Computed values

We ran r2SCAN with HSE06 band edges on Nd on Sr's site in Sr2ZnSi2O7 (space group P-421m) (remark: further charges may be stable; 4f levels left out) and found that its donor level (+1/0) above E_v is 5.16 eV and its donor level (+1/0) below E_c is 0.65 eV.

When rhombohedral HfH2Te (space group R3m) is calculated with DFT (r2SCAN), the basal-plane hole effective mass is 0.22 m_e and the hole effective mass along c is 0.74 m_e.

We ran DFT-LDA on L12 AgCu3 (space group Pm-3m) (on the lattice of PdCu3) (remark: doubtful) and found that its average electron speed at the Fermi level is 8.923 10⁵ m/s.

When monoclinic SrAs2P (space group C2/m) is calculated with DFT (r2SCAN), the bulk modulus K is 46 GPa.

When wurtzstannite Cu2MnGeSe4 is calculated with DFT (r2SCAN), the spacing between the uppermost valence band and the next one of like spin is 0.00 eV.

When LaZn4Ga2 (space group Cmmm) is calculated with hybrid DFT (HSE06), the DOS within ~0.2 eV of E_F is 0.288 states/eV per atom, the Hill-averaged shear modulus G_H is 41.94 GPa, the VRH Young's modulus is 105.5 GPa, the ν_H is 0.258, the longitudinal acoustic velocity (polycrystalline average) is 4.308 km s⁻¹ and the polycrystalline transverse sound velocity is 2.460 km s⁻¹.

When trigonal WTeSe (space group P-3m1) (temperature: 600 K) is calculated with r2SCAN+rVV10, the median mean free path of heat carriers is 57 nm, the thermal-conductivity-weighted median phonon group velocity is 2.2 km s⁻¹ and the median phonon lifetime (heat-carrying modes) is 23 ps.

When tetragonal Ca2Ni4CuGe3 (space group P-4m2) is calculated with DFT (r2SCAN), the C11 is 159 GPa, the C12 is 59.1 GPa, the C13 is 102 GPa, the C33 is 145 GPa, the C44 is 48.6 GPa and the C66 is 26.3 GPa.

When InB3O6 (space group Ibam) is calculated with DFT (r2SCAN), the VB1–VB2 splitting is 0.20 eV.

When monoclinic YCo2Sn2 (space group P2_1/m) is calculated with DFT (r2SCAN), the average atomic basin volume of yttrium from Bader analysis is 16.7 Å3, the average atomic basin volume of cobalt from Bader analysis is 16.7 Å3 and the average atomic basin volume of tin from Bader analysis is 23.3 Å3.

We ran DFT (r2SCAN) on a (20-21) slab of hexagonal ScNbCoAl3 (space group P6_3mc) and found that its surface energy σ is 1.83 J/m^2.

We ran r2SCAN+rVV10 on trigonal Sm2NiGeRu2O12 (space group P312) and found that its bulk modulus K is 173 GPa.

We ran DFT (r2SCAN) on Sr2Mg12Sn7 (space group P-3) and found that its shortest Mg–Sn distance is 2.85 Å and its shortest Sr–Sn distance is 3.56 Å.

When monoclinic Sr3Pa2PuP6 (space group C2/m) is calculated with r2SCAN+rVV10, the ΔE_f is -1.44 eV/atom.

We ran DFT (r2SCAN) on Ni2ZnGa (space group P21) and found that its rigidity modulus is 33 GPa and its Young's modulus E is 91 GPa.

We ran DFT (r2SCAN) on Sr3Al3NbSi2O14 (space group P321) and found that its vibrational free energy at 50 K is 80 meV/atom, its vibrational free energy at 100 K is 79 meV/atom, its vibrational free energy at 200 K is 71 meV/atom, its vibrational free energy at 298 K is 56 meV/atom, its vibrational free energy at 600 K is -23 meV/atom and its vibrational free energy at 1000 K is -180 meV/atom.